First-principles data

Q: What does PET-MAD-S 1.6 (machine-learned potential) give for rhombohedral AgYS2 (silver yttrium sulfide) (R-3m, no. 166)?
A: The unit cell volume (hexagonal axes, Z = 3) is 258.4 Å³ and the volume per atom is 21.53 Å³.

Task: estimate the r2SCAN result for hexagonal Zr4CN3 (P6_3/mmc, no. 194).
Answer: volume of the conventional unit cell 393.6 Å³ and number of atoms in the cell 32

Task: estimate the r2SCAN result for rock-salt TlBr.
Answer: volume of the unit cell 298.7 Å³ and number of atoms in the cell 8

Task: estimate the r2SCAN+rVV10 result for ZrAg4As3 (Cm).
Answer: unit-cell volume 3000 Å³, number of formula units Z 20 and volume per atom 18.75 Å³

Task: estimate the GFN1-xTB (tight binding) result for trigonal Ga3AlN4 (gallium aluminum nitride) (P3m1, no. 156).
Answer: unit cell volume 205.2 Å³, number of formula units Z 2 and volume per atom 12.83 Å³

Task: estimate the r2SCAN result for tetragonal Sr-Rh-Sn-Bi compound Sr2Rh4SnBi3 (P-4m2, no. 115).
Answer: unit cell volume 235.4 Å³ and number of atoms in the cell 10

Q: What does r2SCAN give for CuPt-ordered GaAlAs2 (R3m)?
A: The unit cell volume (hexagonal axes) is 273.4 Å³ and the number of formula units Z is 3.

Q: What does PBE give for orthorhombic Rb2PbPBr (Cmmm, no. 65)?
A: The volume of the unit cell (Z = 2) is 406.0 Å³ and the volume per atom is 40.60 Å³.

Task: estimate the PET-OMat-S (machine-learned potential) result for tetragonal BaAu2P4 (barium gold phosphide) (I4/mmm, no. 139).
Answer: unit-cell volume 312.4 Å³ and number of formula units Z 2

Task: estimate the PET-OMAD-S (machine-learned potential) result for PtPb4 (P4/nbm).
Answer: volume of the unit cell (10 atoms) 268.7 Å³

Task: estimate the r2SCAN+U result for monoclinic KMn3FeO8 (potassium manganese iron oxide) (Cm, no. 8).
Answer: unit cell volume 280.3 Å³ and number of atoms in the cell 26

Task: estimate the SevenNet-0 (machine-learned potential) result for tetragonal Sr-In compound SrIn2 (P4/nmm, no. 129).
Answer: unit cell volume (Z = 2) 193.5 Å³

Task: estimate the r2SCAN result for orthorhombic Ho2FeC4 (holmium iron carbide) (Ibam, no. 72).
Answer: cell volume V (Z = 4) 353.1 Å³

Q: What does PBE give for zinc-blende BeSe?
A: The cell volume (8 atoms) is 139.1 Å³ and the volume per atom is 17.39 Å³.

Q: What does r2SCAN give for monoclinic Ca-Pt-Zn compound Ca3Pt2Zn4 (C2/m, no. 12)?
A: The unit cell volume (Z = 2) is 374.6 Å³ and the volume per atom is 20.81 Å³.

Task: estimate the r2SCAN result for tetragonal Y-Rh-Ga compound YRh2Ga2 (P4/nmm, no. 129).
Answer: cell volume V (10 atoms) 177.3 Å³